DFT results

When La2MgO4 (Cmce, No. 64) is calculated with r2SCAN meta-GGA, the conventional cell volume (28 atoms) is 384.7 Å³.

We ran r2SCAN+rVV10 on CO2 (Pa-3) and found that its conventional cell volume is 161.9 Å³ and its number of formula units Z is 4.

We ran r2SCAN+rVV10 on Y6AgSe4 (Cmcm, No. 63) and found that its volume of the unit cell is 1104 Å³, its number of atoms in the cell is 44 and its volume per atom is 25.10 Å³.

We ran DFT (PBEsol) on B2 ScIr (Pm-3m) and found that its cell volume (2 atoms) is 32.42 Å³.

We ran r2SCAN+SOC on HfTe (I41md, No. 109) and found that its conventional cell volume is 187.7 Å³, its number of formula units Z is 4 and its volume per atom is 23.47 Å³.

We ran r2SCAN meta-GGA on MgGa2Te4 (C2, No. 5) and found that its unit cell volume (14 atoms) is 456.7 Å³.

We ran vdW-DF-cx on MnFe2Ga (Fm-3m, No. 225) (remark: not the ground state) and found that its unit-cell volume (Z = 4) is 177.6 Å³.

When Cs2KYBr6 (I4/mmm, No. 139) is calculated with SevenNet-0+D3(BJ) (machine-learned potential), the cell volume V (20 atoms) is 808.3 Å³.

We ran DFT (PBEsol) on Mg6Cd2Zn4Te9S3 (Pm, No. 6) and found that its cell volume V is 695.1 Å³ and its number of formula units Z is 1.

When magnesium sulfide (F-43m, No. 216) is calculated with HSE06 hybrid DFT, the volume of the conventional unit cell (Z = 4) is 181.7 Å³ and the volume per atom is 22.71 Å³.

When silica (Pna21, No. 33) is calculated with MACE-MPA-0 (machine-learned potential), the unit cell volume is 188.1 Å³, the number of formula units Z is 4 and the volume per atom is 15.68 Å³.

When Zr4TiIn3 (I4/mmm) is calculated with PET-OMAD-S (machine-learned potential), the unit-cell volume is 332.0 Å³, the number of atoms in the cell is 16 and the volume per atom is 20.75 Å³.

When Na2ScInSi4O12 (C2, No. 5) is calculated with r2SCAN meta-GGA, the conventional cell volume is 461.2 Å³, the number of atoms in the cell is 40 and the volume per atom is 11.53 Å³.

We ran PET-OMAD-S (machine-learned potential) on L12 LuAl3 and found that its cell volume V (4 atoms) is 71.75 Å³ and its volume per atom is 17.94 Å³.

When Pt2O (P-3m1, No. 164) is calculated with RPBE, the cell volume V (3 atoms) is 41.93 Å³ and the volume per atom is 13.98 Å³.

When magnesium tantalate (Amm2, No. 38) is calculated with r2SCAN meta-GGA, the conventional cell volume is 306.4 Å³ and the number of formula units Z is 2.